Simulation summary

crystal	symmetry	functional	elastic stiffness constant C44 [GPa]	elastic stiffness constant C55 [GPa]	elastic stiffness constant C66 [GPa]	elastic stiffness constant C15 [GPa]	elastic stiffness constant C25 [GPa]	elastic stiffness constant C35 [GPa]
Pt4GaSi3	Pm	r²SCAN	100	103	65.9	6.5	2.5	-5.5